weberite-type Ag2ZnAlF7 by DFT-r2SCAN (remark: has imaginary modes) → high-frequency dielectric constant ε∞ 2.51, refr. index 1.58, Δn 0.006, sub-bandgap reflectance 0.051, electronic polarizability volume 11.1 Å³ per formula unit, maximum polar-mode LO frequency ωLO 681 cm^-1
Y6Fe2Sb (Immm) by DFT-r2SCAN → size of the spin moment per yttrium atom with spin-orbit interaction included 0.19 μB, total spin moment (SOC included) 1.80 μB per formula unit